Simulation summary

Crystal & Space group & Functional & Remark & Result \\
\hline
SrMgAl intermetallic & Imm2, orthorhombic & DFT (r2SCAN) & - & M_tot 0.00 μB per formula unit \\
Sn4Se4Br & I4/m & r²SCAN+rVV10 & - & magnetic moment 0.00 μB per formula unit \\
fluorite-type barium bromide & Fm3̄m, cubic & DFT (r2SCAN) & - & net moment per formula unit 0.00 μB \\
CsCl-type CoFe & - & LDA (VWN) & - & net moment per formula unit 4.38 μB \\
Am1 Cr1 Nb1 O6 Sr1 & F4̄3m, cubic & r²SCAN+U & - & net moment per formula unit 4.0 μB \\
cubic Laves phase GdIr₂ & - & DFT (PBEsol) & - & magnetic moment 7.0 μB per formula unit \\
LiSr3IrO6 & R-3c & DFT (PBEsol) & another spin order may be lower & net moment 2.00 μB/formula unit \\
LiMgPdSn-type CrFeCoGe & - & PBEsol+SOC & another spin order may be lower & total spin moment 3.00 μB per formula unit \\